r2SCAN gives Mg3SiO4F2 [Pnma] a heat capacity C_v at 50 K of 11 J/(mol K), a heat capacity C_v at 100 K of 54 J/(mol K), a heat capacity C_v at 200 K of 134 J/(mol K), a heat capacity C_v at 298 K of 177 J/(mol K), a heat capacity C_v at 600 K of 225 J/(mol K) and a heat capacity C_v at 1000 K of 240 J/(mol K).